Computed values

BaIr2In9 (P6/mmm) | r2SCAN | 5p orbital population per In atom (occupied states): 2.1 | DOS-weighted average of E − E_F over occupied In 5p states: -3.58 eV
La2GaNiO6 (#148) | r2SCAN | frequency of the lowest Γ-point optical mode (negative values denote imaginary frequencies): -182.3 cm⁻¹
ScMg2Sn (#123) | r2SCAN | unscreened intraband plasma energy: 4.61 eV | minimum unscreened plasma energy over polarizations: 4.32 eV | lowest plasmon frequency: 13.30 eV | absorptance averaged over the solar spectrum in the opaque limit: 45 % | visible transmittance T_vis at a film thickness of 10 nm: 22 % | hyperbolic window width: 0.00 eV
β-cryolite (sodium aluminum hexafluoride) (#71) | r2SCAN | shortest Al–F bond length: 1.80 Å | shortest Na–F bond length: 2.15 Å
In4AsP3 (#8) | GFN1-xTB (tight binding) | θ_D from elastic constants: 239.6 K
MnGeF4 (#31) | r2SCAN+U | maximum local spin magnetic moment μ_spin within a sphere: 4.20 μ_B | energy of the most stable non-altermagnetic spin configuration with respect to the most stable altermagnetic one: -5.0 meV per magnetic atom
CaB4S7 (#31), point defect Ca_i, at the defect's most favorable μ limit | r2SCAN with HSE06 band edges | E_form at the VBM (q = +2): 1.13 eV | E_form at the VBM (q = +1): 3.94 eV
BaIn2P2 (#194) | r2SCAN | theoretical E_gap: 0.51 eV
Nb2W3Mo2 (#12) | r2SCAN | unscreened plasma frequency: 6.75 eV | rms Fermi velocity ⟨v_F²⟩^(1/2): 8.06 ×10⁵ m/s | interconnect figure of merit ρλ: 9.21 ×10⁻¹⁶ Ω m² | smallest intraband plasma frequency: 6.36 eV | maximum plasma energy ħω_p: 7.10 eV | electrical resistivity times electron mean free path (ρ·λ) for transport along the best axis: 8.48 ×10⁻¹⁶ Ω m²
Ga3AlSb4 (#215), point defect Vac_Sb | r2SCAN+rVV10 with HSE06 band edges (remark: further charges may be stable) | (-/+) CTL above the VBM: 0.27 eV | (-/+) CTL below the CBM: 0.80 eV | (3-/-) CTL above the VBM: 0.60 eV | (3-/-) CTL below the CBM: 0.46 eV
In4PAsSb2 (#25), (001) biaxial strain, ε = +0.5% | PET-OMat-S+D3(BJ) (machine-learned potential) | frequency of the lowest Γ-point optical mode (negative values denote imaginary frequencies): 30.83 cm⁻¹
BaGe3 (#194) | r2SCAN | barium electric field gradient (V_zz): 2.57 ×10²¹ V/m² | quadrupole asymmetry parameter for barium: 0.00 | Ba quadrupolar coupling constant C_Q (absolute value): 14.7 MHz | position of the highest-frequency peak in the barium NQR spectrum: 7.33 MHz | germanium electric field gradient (V_zz): 8.26 ×10²¹ V/m² | quadrupole asymmetry parameter for germanium: 0.60